First-principles data

MnAl (manganese aluminum) (Pm-3m), +2.4% biaxial strain in the (001) plane by PBEsol → net magnetic moment μ 0.9 μB/atom
Al4RuCo2 (R3m) by r2SCAN → net magnetic moment μ 0.5 μB/atom